{"formula": "Sr2TaMoO6", "sg": "Fm-3m", "xc": "r2SCAN+U", "magnetisation μ_0M [T]": 0.00}
{"formula": "MnVO3", "sg": "P-1, triclinic", "xc": "r2SCAN+U", "magnetisation μ_0M [T]": 0.00}
{"formula": "Ac2NiMnO6", "sg": "I4/m, tetragonal", "xc": "r2SCAN+U", "magnetisation μ_0M [T]": 0.48}
{"formula": "Ba5Mo2Tc2O15", "sg": "P63/mmc, hexagonal", "xc": "r2SCAN+U", "magnetisation μ_0M [T]": 0.00, "lowest energy among non-FM spin configurations, referenced to FM [meV per magnetic atom]": -79}
{"formula": "rubidium tetrachloroferrate(III)", "sg": "Cmcm, orthorhombic", "xc": "r2SCAN+U+rVV10", "magnetisation μ_0M [T]": 0.00, "lowest energy among non-FM spin configurations, referenced to FM [meV per magnetic atom]": -157}
{"formula": "NiMnS2", "sg": "P3m1, trigonal", "xc": "r2SCAN meta-GGA", "magnetisation μ_0M [T]": 0.00}
{"formula": "iron tetrafluoride", "sg": "P21/c, monoclinic", "xc": "r2SCAN+U", "magnetisation μ_0M [T]": 0.00, "lowest energy among non-FM spin configurations, referenced to FM [meV per magnetic atom]": -14.8}
{"formula": "vanadium monoxide", "sg": "R3m, rhombohedral", "xc": "r2SCAN+U+rVV10", "magnetisation μ_0M [T]": 0.00}